DFT results

crystal  symmetry  functional  unit cell volume [Å³]  number of atoms in the cell
ScPdB  No. 69  r2SCAN meta-GGA  1281  96